Computed values

Al2SiO in I-42d, holes; r²SCAN + spin-orbit coupling (remark: The undoped crystal's own electrons and holes change the coefficient by 10 μV/K or more up to 10²⁰ per cm³ at 300 K, up to 10²¹ at 600 K and up to 10²¹ at 900 K, and the second set's often at heavier doping and lower temperature too. Those values hang on the overlap, and on giving electrons and holes the same relaxation time. r2SCAN can close a real gap. HSE06 gives these bands no gap); highest power factor normalised by the relaxation time at 300 K: 4.1 ×10¹⁰ W/(m K² s); highest power factor normalised by the relaxation time at 600 K: 15 ×10¹⁰ W/(m K² s); highest power factor normalised by the relaxation time at 900 K: 28 ×10¹⁰ W/(m K² s)
P-3m1 CaI2(0001) on Imma MgB7(001); r²SCAN+rVV10 with HSE06 band edges; valence band step from MgB7 to CaI2: -2.07 eV; conduction band step from MgB7 to CaI2: 0.05 eV
Ca3AlSb3 in Pnma, #62, (100)-oriented surface; r2SCAN meta-GGA; E_surf: 0.46 J/m^2
La2AsTe in P6_3/mmc, #194; DFT (PBEsol); density of states within about 0.2 eV of the Fermi energy: 0.532 states/eV per atom; G_H: 33.99 GPa; modulus of elasticity (Hill average): 86.97 GPa; C11: 95.61 GPa; C12: 43.50 GPa; C13: 51.80 GPa